Simulation summary

We ran rSCAN on Mg3Al2S6 (space group R3, No. 146) and found that its cell volume V (hexagonal axes, Z = 3) is 754.4 Å³ and its volume per atom is 22.86 Å³. When BaZn3Al4 (space group P4/mmm, No. 123) is calculated with PET-MAD-S 1.6 (machine-learned potential), the unit cell volume (8 atoms) is 160.7 Å³. When MgCoGa2 (space group P21/c, No. 14) is calculated with r²SCAN+rVV10, the cell volume V (16 atoms) is 235.5 Å³. We ran MACE-MPA-0 (machine-learned potential) on VTa (space group P4/nmm, No. 129) and found that its unit cell volume (Z = 2) is 63.42 Å³. We ran DFT (PBEsol) on Sc2NiAl3 (space group P-3m1) and found that its cell volume V is 97.59 Å³ and its number of atoms in the cell is 6. We ran rMS-RPBEl on cubic SrVO3 (space group Pm-3m) and found that its unit cell volume is 58.04 Å³, its number of atoms in the cell is 5 and its volume per atom is 11.61 Å³. We ran rVV10 on La3Te4 (space group R-3m, No. 166) and found that its volume of the conventional unit cell (hexagonal axes) is 808.1 Å³ and its number of atoms in the cell is 21. We ran DFT (PBEsol) on BeLi2SiTe4 (space group I-4, No. 82) and found that its cell volume V (Z = 2) is 429.5 Å³. We ran PBE0 on BaZrTeO6 (space group P312, No. 149) and found that its unit cell volume is 145.4 Å³, its number of atoms in the cell is 9 and its volume per atom is 16.16 Å³. When BaMoBiO6 (space group P312, No. 149) is calculated with DFT (PBEsol), the cell volume V is 147.6 Å³ and the number of formula units Z is 1. We ran SevenNet-l3i5 (machine-learned potential) on InCu3O2 (space group Pmma, No. 51) and found that its unit-cell volume (Z = 2) is 183.2 Å³. We ran hybrid DFT (HSE06) on Nb8Mo (space group I4/mmm, No. 139) and found that its unit-cell volume is 315.2 Å³ and its number of formula units Z is 2. We ran r²SCAN+D3(BJ) on MoTiSe2Te2 (space group P3m1, No. 156) and found that its unit cell volume is 142.5 Å³ and its number of atoms in the cell is 6. When SrIn2As2 (space group P63/mmc, No. 194) is calculated with hybrid DFT (HSE06), the cell volume V (10 atoms) is 285.0 Å³. When Ba4ZnCd (space group Cmmm, No. 65) is calculated with vdW-DF3-opt1, the cell volume V is 501.7 Å³ and the number of formula units Z is 2. We ran r²SCAN+rVV10 on HfSn2ZrSe8 (space group P3m1, No. 156) and found that its unit cell volume is 311.4 Å³ and its number of formula units Z is 1. When Al4SbAs2P (space group P-42m, No. 111) is calculated with DFT (PBEsol), the conventional cell volume is 189.3 Å³, the number of formula units Z is 1 and the volume per atom is 23.66 Å³. When CoPd5In9 (space group P31m, No. 157) is calculated with DFT (r2SCAN), the unit cell volume is 293.7 Å³ and the number of atoms in the cell is 15. When NiCdO4 (space group Amm2, No. 38) is calculated with vdW-DF-C09, the cell volume (12 atoms) is 125.2 Å³. We ran PET-MAD-S 1.6 (machine-learned potential) on Pb5SnSe4Te2 (space group Pm) and found that its unit cell volume is 375.3 Å³, its number of atoms in the cell is 12 and its volume per atom is 31.28 Å³. We ran DFT (r2SCAN) on face-centered cubic cobalt and found that its conventional cell volume is 43.40 Å³, its number of atoms in the cell is 4 and its volume per atom is 10.85 Å³. When SnGeO4 (space group Cmmm, No. 65) is calculated with DFT (r2SCAN), the unit-cell volume is 128.4 Å³ and the number of formula units Z is 2. We ran DFT (r2SCAN) on Na4CdUO6 (space group C2/m, No. 12) and found that its unit cell volume (Z = 2) is 308.6 Å³. We ran DFT (r2SCAN) on Cs3Sn2Sb2Br (space group Fmmm) and found that its cell volume (Z = 8) is 2991 Å³. We ran r²SCAN+U+rVV10 on NiGeO3 (space group R-3, No. 148) and found that its cell volume V (hexagonal axes, 30 atoms) is 286.8 Å³ and its volume per atom is 9.560 Å³. When zinc blende aluminum antimonide is calculated with revPBE+D3(BJ), the cell volume V is 227.2 Å³, the number of atoms in the cell is 8 and the volume per atom is 28.40 Å³. We ran DFT (PBE) on Ir6P (space group P4/mmm) and found that its unit cell volume is 102.3 Å³ and its number of formula units Z is 1. We ran DFT (PBEsol) on TiNiSi (space group P-62m, No. 189) and found that its conventional cell volume (9 atoms) is 115.8 Å³. We ran DFT (r2SCAN) on Ge7Te8 (space group P-3m1, No. 164) and found that its conventional cell volume (Z = 1) is 447.9 Å³. When BaCuSb2 (space group P4/nmm, No. 129) is calculated with r²SCAN+rVV10, the volume of the conventional unit cell (Z = 2) is 228.4 Å³. When bismuth oxide (space group Fdd2, No. 43) is calculated with DFT (PBE), the unit cell volume is 742.8 Å³ and the number of atoms in the cell is 40. We ran PET-OMat-S (machine-learned potential) on TaIr (space group Cmcm, No. 63) and found that its unit cell volume is 133.1 Å³, its number of atoms in the cell is 8 and its volume per atom is 16.63 Å³.